First-principles data

Calculations on Al6As5Se (C2/m) with SOGGA yield a density of states within about 0.4 eV of the Fermi energy of 0.283 states/eV per atom.
Calculations on orthorhombic Mg-Pt-Ga compound Mg3Pt2Ga (Ibam, orthorhombic) with r2SCAN yield an absorption cross section per unit volume of a small sphere in water from 400 to 700 nm of 22 μm²/μm³ and an absorption cross section per unit volume of a small sphere in water from 700 to 1350 nm of 3.5 μm²/μm³.
With r2SCAN, we obtain for hexagonal Sc-Co-Sn compound Sc6CoSn2 (P-62m, hexagonal) an imaginary dielectric function ε2 (interband only) at 3 eV of 12 and an imaginary dielectric function ε2 (interband only) at 5 eV of 8.6.
Calculations on Sr6Ca2Co5Fe3O24 (P1) with r2SCAN+U yield a total magnetic moment per atom of 0.68 μB per atom.
Calculations on monoclinic ordered Ga0.25Al0.75N (Cm, monoclinic) with a fit to the RPA's screening (on r2SCAN's bands) yield a range-separation parameter of 1.40 Å⁻¹.
Calculations on orthorhombic Pd2Bi2Te (palladium bismuth telluride) (Cmc2_1, orthorhombic) with r2SCAN yield an unscreened Drude plasma frequency ħω_p of 3.69 eV, a lowest bare plasma energy over all polarisations of 2.56 eV, an energy of the lowest plasmon mode of 15.61 eV, a Q_LSP (−ε′/ε″) at 633 nm of 0.38, a solar absorptivity of the opaque material of 34 % and a luminous transmittance T_lum for a 10 nm thin film of 20 %.
Calculations on C4H4F3LiO6S (P21/c) with r2SCAN+rVV10 shifted to the HSE06 gap yield a long-wavelength index of refraction of 1.50, an ε_inf of 2.26, a refractive index at 589 nm of 1.51, a zero-frequency electronic birefringence Δn(0) of 0.061, a birefringence value (Δn) at λ = 589 nm of 0.063 and an Abbe number of 79.
With r2SCAN, we obtain for hexagonal MgNi6P4 (magnesium nickel phosphide) (P-6m2, hexagonal) an unscreened Drude plasma frequency ħω_p of 3.40 eV, a lowest bare plasma energy over all polarisations of 3.00 eV, an energy of the lowest plasmon mode of 20.56 eV, a Q_LSP (−ε′/ε″) at 633 nm of 0.05, a solar absorptivity of the opaque material of 45 % and a luminous transmittance T_lum for a 10 nm thin film of 35 %.